Compound & Space group & System & Theory & Remark & Result \\
\hline
Sr2Sn2Bi & Cmmm & - & r²SCAN+rVV10 & - & nearest-neighbour spacing d(Sn–Sn) 2.84 Å; first-neighbor distance r(Sn–Bi) 3.12 Å; first-neighbor distance r(Sr–Sn) 3.44 Å \\
Ca$_5$Ga$_6$O$_{14}$ & Cmc2$_1$, no. 36 & n-type carriers & HSE06 with spin–orbit coupling & - & highest power factor normalised by the relaxation time at room temperature 2.6 ×10¹⁰ W/(m K² s); highest power factor normalised by the relaxation time at 600 K 7.2 ×10¹⁰ W/(m K² s); highest power factor normalised by the relaxation time at 900 K 13 ×10¹⁰ W/(m K² s) \\
BaSrPdF$_6$ & Aea2, no. 41 & - & DFT-r2SCAN & - & largest phonon frequency in the Brillouin zone 566 cm-1; highest LO phonon frequency at Γ 566 cm-1; phonon band center 222 cm-1; Debye temp. (from avg. phonon frequency) 427 K; largest frequency gap in the phonon band structure 75 cm-1; vibrational zero-point energy 41.3 meV atom⁻¹ \\
Ca2MnN2 & C2/m & - & DFT-HSE06 & not the ground state; doubtful & theoretical energy band gap 0.21 eV \\
Pt$_5$Ag$_2$Zn & I4/mmm, no. 139 & - & DFT-r2SCAN & - & interband contribution to ε$_2$ at 3 eV 12; interband contribution to ε$_2$ at 5 eV 4.7 \\
P-Cu$_2$WS$_4$ & - & holes & r²SCAN with spin–orbit coupling & - & Seebeck coefficient α for a doping density of 1e+18/cm³ at 600 K 724 uV/K; Seebeck coefficient α for a doping density of 1e+19/cm³ at 600 K 526 uV/K; Seebeck coefficient α for a doping density of 1e+20/cm³ at 600 K 331 uV/K; Seebeck coefficient α for a doping density of 1e+21/cm³ at 600 K 150 uV/K \\
moissanite-6H (SiC) & - & - & DFT-r2SCAN & - & lattice contribution to the thermal conductivity at room temperature, maximized over direction (Boltzmann equation, r2SCAN functional) 420.91 W/mK \\
LiMnSb & P4/nmm, no. 129 & - & DFT-r2SCAN & - & size of the spin moment per manganese atom with spin-orbit interaction included 4.23 μ_B \\
Sr$_6$Bi$_3$O & Cmc2$_1$, no. 36 & - & r²SCAN+rVV10 & - & C11 42.4 GPa; C12 17.7 GPa; C13 19.8 GPa; C22 43.6 GPa; C23 18.3 GPa; C33 49.0 GPa \\
Ba$_2$Pt$_2$Pd$_2$Sb$_3$ & I-4m2, no. 119 & - & DFT-HSE06 & - & theoretical energy band gap 0.00 eV \\
NaV2Cl8 & C2/m & - & r²SCAN+U+rVV10 & - & net spin moment 0.27 μ_B/atom \\
Rb$_3$Tl$_2$I$_5$ & C2/m, no. 12 & Te-on-I substitution, Wyckoff 2c, x = 0, y = 0, z = 0.5 & r²SCAN+rVV10 with HSE06 band edges & - & number of unpaired electrons per defect of charge 0 1; number of unpaired electrons per defect of charge -1 0.00 \\